Pb4SnSSe4 [I4/m, tetragonal] / PET-OMat-S (machine-learned potential) / cell volume V (20 atoms): 580.7 Å³
2H-AgGaO2 [P63/mmc] / SevenNet-0 (machine-learned potential) / unit cell volume: 100.4 Å³ / number of formula units Z: 2